MACE-MPA-0 (machine-learned potential) gives a neutral Ta-on-W antisite (site 1 of 4) in Ta2W4Mo (Cm) (28-atom cell, from the pure elements) a defect formation energy of -0.11 eV. r2SCAN with spin–orbit coupling gives valence-band holes in Br5 In1 Sn2 (I4/mcm, #140) a Seebeck coefficient at 900 K (doping 1e+18 per cm³) of 752 μV/K, a Seebeck coefficient at 900 K (doping 1e+19 per cm³) of 553 μV/K, a Seebeck coefficient at 900 K (doping 1e+20 per cm³) of 355 μV/K and a Seebeck coefficient at 900 K (doping 1e+21 per cm³) of 158 μV/K. r2SCAN+rVV10 predicts that As5 K6 Sn3 (Pmmn, #59) has a mean Bader charge (K) of 0.76 e, a mean Bader charge (Sn) of 0.44 e and a mean Bader charge (As) of -1.17 e. DFT-r2SCAN predicts that a neutral vacancy on the Rh sublattice in Mg5 Rh3 (I4/mmm, #139) has an energy of a vacancy of the most electronegative element of 1.52 eV and a change of the net moment by a vacancy of 0.00 μB. DFT-r2SCAN predicts that SrNi4C2 (Cmmm) has an elastic constant (C11) of 258 GPa, an elastic constant (C12) of 87.6 GPa, an elastic constant (C13) of 4.9 GPa, an elastic constant (C22) of 193 GPa, an elastic constant (C23) of 91.3 GPa and an elastic constant (C33) of 233 GPa. AK13 predicts that Ca2SnGeSe4 (P2/m) (-2.25% biaxial strain in the (001) plane, other dimensions held) has a mean electronic relative permittivity of 8.496 and a long-wavelength refractive index (mean over directions) of 2.915. r2SCAN+rVV10 predicts that a monoclinic ScAl3N4(010) [wurtzite (11-20)]/tetragonal CuInSe2(103) stack has a work of separation of 1.01 J/m², a shortest distance across of 1.88 Å and an interface dipole of -0.986 eV. r2SCAN+rVV10 predicts that TlSmGeBr6 (P312) has a nearest neighbours (Ge–Br) of 2.80 Å, a nearest neighbours (Sm–Br) of 2.85 Å and a nearest neighbours (Tl–Br) of 3.26 Å. r2SCAN+rVV10 gives amorphous Zr79Si21 oxide (remark: a learned potential made the glass) a density of 4.88 g/cm³. DFT-r2SCAN gives a (112)-oriented Ba1 Ca7 F48 Te8 surface (I4mm, #107) a surface energy of 0.32 J/m2. DFT-r2SCAN predicts that Au6 Ga1 Pd1 (I4/mmm, #139) has a calculated band gap with spin-orbit coupling of 0.00 eV. DFT-r2SCAN predicts that Ba3MgRhO6 (R-3c) has a quadrupole coupling size (O) of 5.33 MHz and a highest NQR line (O) of 1.59 MHz. DFT-r2SCAN predicts that a (411)-oriented pyrochlore Bi2Sn2O7 surface has a surface energy of 1.40 J/m2. r2SCAN+rVV10 with HSE06 band edges predicts that Li incorporated on the Mg sublattice in Cu2 Mg1 Sn1 Te4 (I-4, #82) (in the growth limit that most favours this defect) has a formation energy with Fermi level in mid gap of 0.12 eV. DFT-r2SCAN predicts that Ge1 La2 Rh3 Si4 (P-4m2, #115) has a plasma frequency of 4.05 eV, a rms Fermi velocity of 5.02 ×10⁵ m/s, a resistivity times mean free path of 16.1 ×10⁻¹⁶ Ω m², a lowest plasma frequency of 1.79 eV, a highest plasma frequency of 4.80 eV and a resistivity times mean free path along best axis of 11.8 ×10⁻¹⁶ Ω m². r2SCAN+rVV10 gives a (10-1)-oriented pseudowollastonite-type SrSiO3 surface a surface ionization energy of 6.50 eV.